| Crystal | Space group | Theory | Remark | Result |
|---|---|---|---|---|
| TiPt5As | P4/mmm | r²SCAN | - | total magnetic moment per formula unit 0.00 μB |
| NaLiCoF<sub>4</sub> | #91 | r²SCAN | - | total magnetic moment 0.00 μB per formula unit |
| Pb2TiTcO6 | C2/m | r²SCAN | - | total spin moment 0.00 μB/formula unit |
| Mn<sub>2</sub>PBr | #160 | r²SCAN | not the ground state | magnetic moment 9.56 μB per formula unit |